Calculated properties

MS0 predicts that a neutral Ag-site vacancy in FePd<sub>9</sub>Ag<sub>2</sub> (P4/mmm) (24-atom host supercell) has a density of states within about 0.4 eV of the Fermi level of 0.838 states/eV per atom, a spin polarisation near the Fermi level of -20.39 %, a net spin moment of the cell of 12.17 μB and a largest spin moment on one atom of 3.544 μB. PBEsol gives a Cu-on-Fe substitution (16-fold site) in HfFe<sub>5</sub> (F-43m) (1 in every 20 substituted) a density of states within about 0.4 eV of the Fermi level of 0.931 states/eV per atom, a spin polarisation near the Fermi level of -19.74 %, a net spin moment of the cell of 35.85 μB and a largest spin moment on one atom of 2.820 μB. PBEsol gives an Au-on-Ag substitution in AgInGa<sub>2</sub> (P4/mmm) (1 in every 8 substituted) a density of states within about 0.4 eV of the Fermi level of 0.355 states/eV per atom. optB88-vdW gives Ge substituting for As (4-fold site) in CaPdAs2 (P21/m) (1 in 16) a density of states within about 0.4 eV of the Fermi level of 0.356 states/eV per atom. BEEF-vdW gives HfSnTe4 (hafnium tin telluride) (P-3m1) (external pressure of 4 GPa) a density of states within about 0.4 eV of the Fermi level of 0.427 states/eV per atom. LDA predicts that a neutral W-site vacancy (site 5 of 5) in W<sub>5</sub>CrN<sub>6</sub> (P3m1) (48-atom host supercell) has a density of states within about 0.4 eV of the Fermi level of 0.607 states/eV per atom, a spin polarisation near the Fermi level of 5.32 % and a largest spin moment on one atom of 1.499 μB. r2SCAN predicts that MnPd<sub>4</sub>CuGa<sub>2</sub> (P4/mmm) has a density of states within about 0.4 eV of the Fermi level of 0.351 states/eV per atom and a largest spin moment on one atom of 3.953 μB. r2SCAN gives Mn2Ge (P63/mmc) a density of states within about 0.4 eV of the Fermi level of 0.535 states/eV per atom, a spin polarisation near the Fermi level of -22.65 % and a largest spin moment on one atom of 3.453 μB. AM05 gives a neutral N-site vacancy (site 4 of 5) in Hf<sub>3</sub>Zr<sub>3</sub>CN<sub>5</sub> (Pmm2) (24-atom host supercell) a density of states within about 0.4 eV of the Fermi level of 0.317 states/eV per atom. PBEsol gives Y3InN2 (P63/mmc) a density of states within about 0.4 eV of the Fermi level of 0.422 states/eV per atom. HSE06 predicts that Ca3InNSb2 (Immm) has a density of states within about 0.4 eV of the Fermi level of 0.079 states/eV per atom. BLYP predicts that neutral interstitial C in Ta<sub>2</sub>Pt<sub>9</sub>Al (P4/mmm) (24-atom host supercell) has a density of states within about 0.4 eV of the Fermi level of 0.497 states/eV per atom.